## Sn5Fe2La4 (P-1)
r²SCAN results
shortest Fe–Sn bond length: 2.60 Å
shortest La–Fe bond length: 3.19 Å
shortest La–Sn bond length: 3.24 Å

## Mo (111)/monolayer ZrS3
r²SCAN+rVV10 results
remark: the sheet didn't stay whole
unrelaxed W_sep: 5.25 J m-2
interlayer distance: 1.47 Å
WF of the contact: 4.08 eV
vacuum level (VL) shift due to the added sheet: 0.616 eV

## LaPdAuSn (P63mc)
r²SCAN results
density of states at the Fermi level: 0.80 per eV per atom

## (02-21) VCu3Te3S surface (R3m), outermost layer V, subsurface TeS, from the bulk band edges
HSE06 results
VBM depth below vacuum: 4.13 eV